First-principles data

formula & space group & functional & result \\
\hline
ordered Sr$_{0.25}$Ca$_{0.75}$TiO$_{3}$ & Pm, #6 & r²SCAN & shortest Ti–O distance 1.90 Å; shortest Ca–O distance 2.34 Å; shortest Sr–O distance 2.45 Å \\
ordered Sc$_{3}$Ga$_{1.5}$Al$_{0.5}$ & P2$_{1}$/m, #11 & r²SCAN & shortest Sc–Ga distance 2.76 Å; shortest Sc–Al distance 2.82 Å; nearest-neighbour Sc–Sc distance 2.97 Å \\